Computed values

Q: What does r²SCAN + SOC give for Ba$_2$HfSnO$_6$ (barium hafnium tin oxide) (Fm-3m, cubic)?
A: The r2SCAN E$_g$ w/ SOC is 4.85 eV.

Q: What does r²SCAN + SOC give for BaAsSe2 (C2)?
A: The r2SCAN E$_g$ w/ SOC is 1.43 eV.

Q: What does r²SCAN + SOC give for K$_2$NiH$_6$ (potassium nickel hydride) (Fm-3m, cubic)?
A: The r2SCAN E$_g$ w/ SOC is 3.67 eV.

Task: estimate the r²SCAN + SOC result for Cs$_2$ZrCl$_8$ (cesium zirconium chloride) (C2/m, monoclinic).
Answer: r2SCAN E$_g$ w/ SOC 3.06 eV

Task: estimate the r²SCAN + SOC result for C12H8CdN4O2 (P21/c).
Answer: r2SCAN E$_g$ w/ SOC 2.18 eV

Task: estimate the r²SCAN + SOC result for BaLa$_2$F$_8$ (barium lanthanum fluoride) (C2/m, monoclinic).
Answer: r2SCAN E$_g$ w/ SOC 6.70 eV

Q: What does r²SCAN + SOC give for PtScTaO$_6$ (platinum scandium tantalum oxide) (P4$_2$nm, tetragonal)?
A: The r2SCAN E$_g$ w/ SOC is 1.48 eV.

Task: estimate the r²SCAN + SOC result for NaCa$_2$ReN$_4$ (sodium calcium rhenium nitride) (Pmn2$_1$, orthorhombic).
Answer: r2SCAN E$_g$ w/ SOC 3.05 eV

Q: What does r²SCAN + SOC give for B2 Ba1 Se4 (Cccm, orthorhombic)?
A: The r2SCAN E$_g$ w/ SOC is 1.81 eV.

Q: What does r²SCAN + SOC give for the Cs-Rb-Ag-Bi compound CsRbAgBi (P2$_1$/m, monoclinic)?
A: The r2SCAN E$_g$ w/ SOC is 1.05 eV.